DFT results

Task: estimate the DFT (r2SCAN) result for NiRh₄Ir₇ in P-1.
Answer: formation energy relative to the convex hull 51 meV per atom, energy of cohesion 6.33 eV/atom, electronic density of states at the Fermi level N(E_F) 1.15 per eV per atom, bare electronic specific heat coefficient γ 32.4 mJ/(mol K²), density 18.18 g/cm^3 and spin-orbit-corrected formation energy per atom 0.011 eV/atom

Q: What does PBEsol+DMFT give for Zr₆NiIn₂ in P-62m?
A: The Sommerfeld coefficient is 28.998 mJ/(mol K²).

Q: What does r2SCAN+rVV10 give for KHgI3 in Pna21?
A: The S_vib(50 K) is 88.0 J/(mol K), the S_vib(100 K) is 157.5 J/(mol K), the S_vib(200 K) is 239.0 J/(mol K), the S_vib(298 K) is 287.5 J/(mol K), the S_vib(600 K) is 374.5 J/(mol K) and the S_vib(1000 K) is 438.0 J/(mol K).

Task: estimate the PBEsol+DMFT result for Co₅Pd in P-3m1 (pressurized to 15 GPa).
Answer: Sommerfeld coefficient 75.36 mJ/(mol K²)